DFT results

With rev-vdW-DF2, we obtain for alpha-WO$_{3}$ (space group P4/nmm) a volume of the conventional unit cell (8 atoms) of 111.3 Å³.
Calculations on ScInGa$_{2}$S$_{6}$ (space group Imm2) with HSE06 hybrid DFT yield a volume of the conventional unit cell (Z = 4) of 862.1 Å³ and a volume per atom of 21.55 Å³.